DFT results

When Bi2O3 (space group P-421c) is calculated with DFT (r2SCAN), the cell volume (20 atoms) is 347.4 Å³ and the volume per atom is 17.37 Å³.

We ran PBE+D3(BJ) on MoW3TeSe7 (space group Pm) and found that its cell volume is 251.7 Å³ and its number of formula units Z is 1.

We ran DFT-PBE on Sr2OS (space group R-3m) and found that its cell volume (hexagonal axes) is 268.4 Å³ and its number of atoms in the cell is 12.

We ran DFT-PBE on Li5KS3 (space group C2/m) and found that its cell volume is 695.2 Å³ and its number of atoms in the cell is 36.

When V2IrC (space group R3m) is calculated with PET-OMAD-S (machine-learned potential), the cell volume (hexagonal axes, Z = 3) is 134.5 Å³.

When MoSiC2 (space group R3m) is calculated with DFT (r2SCAN), the cell volume (hexagonal axes, Z = 3) is 139.4 Å³.

When Pb4MgSe5 (space group C2/m) is calculated with SevenNet-l3i5 (machine-learned potential), the cell volume (Z = 2) is 563.8 Å³.

We ran DFT-PBEsol on PbBi2Ta2O9 (space group I4/mmm) and found that its cell volume (28 atoms) is 376.3 Å³.

When Mn2BeO4 (space group Pnma) is calculated with r2SCAN+U, the cell volume (Z = 4) is 267.7 Å³.

We ran SevenNet-l3i5 (machine-learned potential) on Ni7Ti (space group P-6m2) and found that its cell volume is 89.28 Å³, its number of atoms in the cell is 8 and its volume per atom is 11.16 Å³.

We ran r2SCAN+SOC on Pt5ZnP (space group P4/mmm) and found that its cell volume is 104.8 Å³, its number of atoms in the cell is 7 and its volume per atom is 14.97 Å³.

When Pb3YS4 (space group Pm-3m) is calculated with DFT (LDA), the cell volume is 190.9 Å³ and the number of formula units Z is 1.

We ran EAM (force field) on NiPd6Co2 (space group Fmmm) and found that its cell volume is 493.2 Å³, its number of atoms in the cell is 36 and its volume per atom is 13.70 Å³.

We ran rigid-ion Morse (force field) on TiSn2SiO8 (space group Cmm2) and found that its cell volume is 255.1 Å³, its number of formula units Z is 2 and its volume per atom is 10.63 Å³.

When SrCaF4 (space group R-3m) is calculated with DFT (LDA), the cell volume (hexagonal axes) is 251.2 Å³, the number of atoms in the cell is 18 and the volume per atom is 13.95 Å³.

We ran r2SCAN+SOC on Ti2MoZn (space group Fm-3m) and found that its cell volume is 247.7 Å³ and its number of atoms in the cell is 16.

When PtRhWV (space group Pmmm) is calculated with HSE12, the cell volume (Z = 1) is 56.29 Å³.

When Hf3ScN5 (space group Cm) is calculated with r2SCAN+rVV10, the cell volume is 228.6 Å³ and the number of atoms in the cell is 18.

When BeZn3STe3 (space group R3m) is calculated with DFT (r2SCAN), the cell volume (hexagonal axes, Z = 3) is 594.6 Å³.

When VCr2O5 (space group P-1) is calculated with r2SCAN+U, the cell volume (Z = 2) is 160.3 Å³ and the volume per atom is 10.02 Å³.

We ran DFT-PBEsol on Ag6Ni (space group I4/mmm) and found that its cell volume is 220.0 Å³ and its number of atoms in the cell is 14.

When FePt3Cd2 (space group P4/mmm) is calculated with DFT (r2SCAN), the cell volume (Z = 1) is 96.35 Å³.

We ran DFT-PBE on Ir6VNb (space group Fm-3m) and found that its cell volume is 466.5 Å³, its number of formula units Z is 4 and its volume per atom is 14.58 Å³.

When Ni3Pt3CoMn (space group P-4m2) is calculated with MACE-MPA-0 (machine-learned potential), the cell volume is 105.9 Å³ and the number of formula units Z is 1.

When AlZn2CuTe4 (space group I-42m) is calculated with r2SCAN+D4, the cell volume is 442.0 Å³, the number of formula units Z is 2 and the volume per atom is 27.62 Å³.

We ran DFT (LDA) on ZnMgF4 (space group Cmmm) and found that its cell volume is 129.0 Å³, its number of formula units Z is 2 and its volume per atom is 10.75 Å³.

When LaZr2Ir2 (space group I4/mmm) is calculated with PET-MAD-S 1.6 (machine-learned potential), the cell volume (10 atoms) is 227.9 Å³.

We ran MS2 on InBa3S4Cl (space group I4/mcm) and found that its cell volume is 1014 Å³, its number of atoms in the cell is 36 and its volume per atom is 28.16 Å³.

We ran MACE-MPA-0 (machine-learned potential) on PbGaHf6 (space group Pm-3) and found that its cell volume (8 atoms) is 170.6 Å³ and its volume per atom is 21.33 Å³.

We ran r2SCAN+rVV10 on Ba4NaSb3O12 (space group Im-3m) and found that its cell volume (Z = 2) is 565.2 Å³.

When RhGaSr2O5 (space group Cmc21) is calculated with DFT (r2SCAN), the cell volume is 460.8 Å³ and the number of atoms in the cell is 36.

We ran hybrid DFT (HSE06) on W2Tl2BaO8 (space group R-3m) and found that its cell volume (hexagonal axes, Z = 3) is 737.0 Å³.